MPB, on r²SCAN with the gap of HSE06 gives CaLaNb$_2$O$_3$N$_3$ (Pm) a minimum waveguide pitch (two guides, λ = 633 nm) of 576 nm.